First-principles data

Calculations on palmierite-type Sr<sub>3</sub>(PO<sub>4</sub>)<sub>2</sub> with HSE06 yield a theoretical band gap E<sub>g</sub> of 7.40 eV.
With r²SCAN+U, we obtain for BaCaCrF<sub>7</sub> in #13 an elastic constant C<sub>44</sub> of 23.0 GPa, an elastic constant C<sub>55</sub> of 23.0 GPa, an elastic constant C<sub>66</sub> of 37.0 GPa, an elastic constant C<sub>15</sub> of -3.2 GPa, an elastic constant C<sub>25</sub> of 6.1 GPa and an elastic constant C<sub>35</sub> of -3.4 GPa.
With r²SCAN+U, we obtain for Ta<sub>2</sub>WO<sub>6</sub> in #136 an enthalpy of formation of -2.67 eV/atom.
Calculations on CaCrTeO<sub>6</sub> in #149 with r²SCAN+rVV10 yield a modulus of elasticity in shear of 56 GPa and a tensile modulus of 146 GPa.